Simulation summary

At the PET-OMAD, quasi-harmonic to first order (on a structure that the potential relaxed and DFT didn't) level, AlTc2Ti (Fm-3m) shows an average linear thermal expansion coefficient at room temperature (machine-learning potential) of 7.4 ×10⁻⁶ K⁻¹, a mean linear thermal expansion coefficient from 300 to 1000 K predicted by a machine-learning potential of 8.0 ×10⁻⁶ K⁻¹, a mean Grüneisen constant at room temperature using a machine-learned force field of 1.65, a linear thermal expansion coefficient along the a axis at room temperature from a machine-learning potential of 7.4 ×10⁻⁶ K⁻¹, a b-axis CTE at room temperature (ML potential) of 7.4 ×10⁻⁶ K⁻¹ and a thermal expansion coefficient along the c axis at room temperature from a machine-learned potential of 7.4 ×10⁻⁶ K⁻¹.
At the r2SCAN level, MoMg3N4 (I-43m) shows a magnetic moment per atom of 0.0 μ_B/atom.
At the MACE-MPA-0 (machine-learned potential) level, the In_Mo defect (site 2 of 2) in MoTiN2 (P3m1) (substituted fraction x = 1/8) shows an energy of substitution of 3.5 eV.
At the r2SCAN+rVV10 level, BiCsO2 (Pma2) shows a volume per atom of 25 Å^3/atom.
According to r2SCAN, β-NiH has a D_calc of 7.96 g/cm^3, a cohesion energy of 3.50 eV atom⁻¹ and a N(E_F) of 0.368 per eV per atom.
At the r2SCAN level, MoInF6 (Imma) shows a D_calc of 3.18 g/cm^3, a formation energy with respect to competing phases of 29 meV atom⁻¹ and a cohesion energy of 4.33 eV atom⁻¹.
According to r2SCAN, HgCaO2 (R-3m) has a D_calc of 6.56 g/cm^3, a formation energy with respect to competing phases of -110 meV atom⁻¹ and a cohesion energy of 3.98 eV atom⁻¹.
In experiments on TiCrF5 (C2/c), the saturation moment per atom is 0.254 μB (spontaneous, extrapolated to 0 K). At the r2SCAN level, TiCrF5 (C2/c) shows a μ_0M of 0.60 T and a lowest energy among non-FM spin configurations, referenced to FM of 4 meV per magnetic atom.
At the HSEsol level, ZnBeSTe (R3m) shows a calculated E_g (direct) of 1.706 eV.
According to PBE+D3(BJ), GeC (R-3m) (+2.4% (0001) biaxial strain, out-of-plane dimension fixed) has an energy relative to the unstrained structure of 18.23 meV atom⁻¹ and an avg. in-plane stress (+ = tension) of 9.225 GPa.
Experiment gives Ti2Na2O5 (orthorhombic) a formation enthalpy of -2513.7 kJ/mol (298 K). At the r2SCAN level, Ti2Na2O5 (C2/m) shows a ΔH_f of -2.9 eV atom⁻¹.
According to r2SCAN, Ni3MnN (Pm-3m) has a largest site-resolved magnetic moment of 4.13 μB, a μ_0M of 1.19 T, a magnitude of the spin polarisation P at the Fermi energy of 67 % and a lowest energy among non-FM spin configurations, referenced to FM of 56.7 meV per magnetic atom.